With HSE06+SOC, we obtain for conduction electrons in Ge(PO4)F (Pnma) a Seebeck coefficient at 900 K (doping 1e+18 per cm³) of -550 μV/K, a Seebeck coefficient at 900 K (doping 1e+19 per cm³) of -353 μV/K and a Seebeck coefficient at 900 K (doping 1e+20 per cm³) of -169 μV/K.
With r2SCAN+rVV10 with HSE06 band edges, we obtain for Ac on the Cs site (Ac_Cs) in Cs2Ac2ZrSe6 (C2/m) (growth conditions most conducive to defect formation) (remark: further charges may be stable) a formation energy with Fermi level in mid gap of 0.54 eV.
Calculations on BaCu2Au3 (P6/mmm) with DFT-r2SCAN yield an elastic constant (C11) of 98.1 GPa, an elastic constant (C12) of 75.7 GPa, an elastic constant (C13) of 83.5 GPa, an elastic constant (C33) of 151 GPa and an elastic constant (C44) of 34.9 GPa.
Calculations on a neutral missing Zn atom (v_Zn) in zinc germanium arsenide (ZnGeAs2) (P-4m2) (Zn-rich chemical potentials) with DFT-r2SCAN yield a defect formation energy of 2.2 eV.
Calculations on the (210) surface of HoPdAs (Pnma) (ending in As over Ho) with DFT-r2SCAN yield a surface energy of 1.0 J/m2.
Calculations on NiScRhO5 (Cc) with r2SCAN+U yield a largest atomic moment of 1.34 μB, a magnetisation of 0.00 T and a size of the spin polarisation at Fermi level of 83 %.
With r2SCAN+U, we obtain for MnGeTeO6 (P-31c) (300 K) a median speed (heat carriers along the best direction) of 2.9 km/s and a median lifetime (heat carriers along the best direction) of 12 ps.
Calculations on the (001) facet of Sr2PO3N (Pnma) (outermost layer Sr, subsurface 2 O, from the bulk band edges) with DFT-r2SCAN yield a surface ionization energy of 3.3 eV.
With DFT-r2SCAN, we obtain for Sr3Ga3Ge2SbO14 (P321) a distance to the next valence band of 0.00 eV.
With r2SCAN+rVV10, we obtain for CsH(100) on a Ge(100) substrate a work of separation of 0.62 J/m², a shortest distance across of 1.58 Å and an interface dipole of -1.58 eV.
With r2SCAN+rVV10 with HSE06 band edges, we obtain for La on Ca's site in CaYCuTeSe2 (Cmcm) (in the growth that favours it most) a formation energy with Fermi level in mid gap of 0.39 eV.
With r2SCAN+rVV10, we obtain for C19H11Cl2MnN3 (P-1) a mean spins with what they induce (Mn) of 5 μB.
Calculations on Sn2Te3 (C2/m) with r2SCAN+rVV10 yield a density of 5.17 g/cm³ and a cohesive energy of 2.99 eV/atom.
Calculations on ZrGeTe4(010) on a LaCrO3(100) substrate with r2SCAN+rVV10 yield a work of separation of 0.49 J/m², a shortest distance across of 2.67 Å and an interface dipole of -0.12 eV.
With DFT-r2SCAN, we obtain for the vacancy–vacancy complex (v_O–v_Zr) in baddeleyite (zirconium dioxide) (remark: the host may rearrange around v_O–v_Zr(0); the host may rearrange around v_Zr(-2); v_Zr can rearrange into a lower defect) a binding energy (positive if they attract) (v_O(+2) + v_Zr(-2) → v_O–v_Zr(0)) of 2.38 eV.
With DFT-r2SCAN, we obtain for Co2Ir3 (R-3m) an elastic constant (C11) of 608 GPa, an elastic constant (C12) of 180 GPa, an elastic constant (C13) of 142 GPa, an elastic constant (C33) of 555 GPa, an elastic constant (C44) of 136 GPa and an elastic constant (C14) of -40.1 GPa.
With DFT-r2SCAN, we obtain for the (041) facet of CaPtGa2 (Cmcm) a work function of 3.5 eV.
Calculations on Ga4SnS7 (Pmn2_1) with r2SCAN+SOC yield a valence spin splitting of 6 meV and a conduction spin splitting of 5 meV.
Calculations on MnIn12 (Im-3) (at 2 GPa) with DFT (LDA) yield a density of states within about 0.4 eV of the Fermi level of 0.526 states/eV per atom, a spin polarisation near the Fermi level of -19.08 % and a largest spin moment on one atom of 3.310 μB.
With r2SCAN+rVV10, we obtain for (GeO2)0.919(Al2O3)0.054(La2O3)0.027 glass (remark: a learned potential made the glass) a density of 3.91 g/cm³.
Calculations on Cd-site Eu (Eu_Cd) in ordered CdTe0.2S0.8 (I-4m2) (crystallographic site 2a located at 0, 0, 0) with r2SCAN+rVV10 with HSE06 band edges yield a zero phonon line (electron capture at charge +1) of 0.92 eV, a relaxation energy (electron capture at charge +1) of 0.09 eV, an emission peak if radiative (electron capture at charge +1) of 0.83 eV and an emission width at 300 K (electron capture at charge +1) of 0.16 eV.
With DFT-r2SCAN, we obtain for Sc2IrPd3Sn4 (P-4m2) a states at Fermi level with spin-orbit coupling of 0.62 per eV per atom.
Calculations on V4O5 (I4/m) with a test of r2SCAN+U's magnetic order (no splitting calculated) (remark: not an altermagnet) yield a mean altermagnetic splitting in HSE06 of 0.000 eV.
Calculations on GaCrAsO6 (P4_2nm) with DFT-HSE06 yield a calculated band gap of 1.9 eV.